{"compound": "Ge2 Mo3 Si1 Zr3", "space_group": "No. 189", "method": "MACE-MPA-0 (machine-learned potential)", "Hill shear modulus [GPa]": 90.30, "isotropic Young's modulus in the Voigt–Reuss–Hill (VRH) scheme [GPa]": 233.3, "c11 [GPa]": 317.2, "c12 [GPa]": 146.5, "c13 [GPa]": 117.9, "c33 [GPa]": 287.0}
{"compound": "C3 N1 Ta4", "space_group": "No. 221", "system": "Si in dilute solid solution", "method": "r2SCAN meta-GGA", "remark": "it replaces Ta", "dissolution energy at saturation [eV]": 2.62, "change in volume on solute incorporation [Å³ per solute atom]": -3.6}
{"compound": "K2(OH)Cl", "space_group": "P21/m", "method": "r2SCAN meta-GGA", "H quadrupolar coupling magnitude [MHz]": 0.319, "max. NQR freq. (H) [MHz]": 0.239, "principal EFG component V_zz at the Cl site [×10²¹ V/m²]": -0.63, "quadrupole asymmetry parameter for chlorine": 0.18, "Cl quadrupolar coupling magnitude [MHz]": 1.24, "max. NQR freq. (Cl) [MHz]": 0.622}
{"compound": "Mg(VO)2(PO4)2·4H2O", "space_group": "No. 87", "method": "r²SCAN+U", "distance between the nearest hydrogen and oxygen atoms [Å]": 0.98, "distance between the nearest phosphorus and oxygen atoms [Å]": 1.54, "distance between the nearest vanadium and oxygen atoms [Å]": 1.60, "distance between the nearest magnesium and oxygen atoms [Å]": 2.07}